[GGA-PBEsol] SnMgCSe in Amm2: heat of formation = 0.14 eV atom⁻¹
[r2SCAN+rVV10 with HSE06 band edges] indium phosphide, Na on the In site, optimal growth conditions for forming the defect (remark: further charges may be stable): defect formation energy at the valence band maximum (q = -1) = 3.14 eV, defect formation energy at the valence band maximum (q = -2) = 3.88 eV
[r²SCAN] CdSrAsH in P6_3mc, at 300 kelvin: percentage ratio of third-order to harmonic forces under classical thermal sampling = 23, 4ph percentage of the scattering rate of heat-carrying modes = 7, coherence contribution to lattice thermal conductivity in percent = 2
[r²SCAN] Sn2MgY in P4/mmm: unscreened Drude plasma energy = 6.61 eV, smallest principal value of unscreened ħω_p = 5.69 eV, lowest bulk plasmon energy = 13.58 eV, localized surface plasmon resonance quality factor −ε1/ε2 at 633 nm = 0.61, solar absorptance of an opaque sample = 29 %, luminous transmittance T_lum for a 10 nm thin film = 28 %